At the HSE06 hybrid DFT level, Ag₃Nb₅ in Cmm2 shows a conventional cell volume (Z = 2) of 282.2 Å³ and a volume per atom of 17.64 Å³. According to r2SCAN meta-GGA, AlIn₄Au₅ in P1 has a conventional cell volume of 210.9 Å³ and a number of formula units Z of 1. At the DFT (PBEsol) level, ScLuSi in I4/mmm shows a conventional cell volume (12 atoms) of 252.5 Å³. According to MACE-MPA-0 (machine-learned potential), GaNiPdHf in F4̄3m has a conventional cell volume of 246.2 Å³, a number of formula units Z of 4 and a volume per atom of 15.39 Å³. At the DFT (PBE) level, AlGaLa₂S₆ in C2/m shows a conventional cell volume of 429.0 Å³ and a number of formula units Z of 2. According to r2SCAN meta-GGA, VCa₃N₃ in Cmcm has a conventional cell volume of 446.0 Å³ and a number of formula units Z of 4. According to vdW-DF2, Ta4Ir in I4/m has a conventional cell volume (Z = 2) of 182.0 Å³. At the SOGGA level, AlNiZnHf in P6₃mc shows a conventional cell volume (8 atoms) of 118.6 Å³ and a volume per atom of 14.82 Å³. According to r2SCAN meta-GGA, TiHfPb₃O₇ in I4mm has a conventional cell volume (24 atoms) of 343.4 Å³. According to r²SCAN+U, V₂LiO₅ in Cm has a conventional cell volume (16 atoms) of 194.2 Å³. According to r2SCAN meta-GGA, Ni₁₂La₂P₅ in P2₁/m has a conventional cell volume of 496.7 Å³ and a number of formula units Z of 2. At the optB86b-vdW level, CuCa₂ in Pnma shows a conventional cell volume (Z = 4) of 351.8 Å³ and a volume per atom of 29.32 Å³.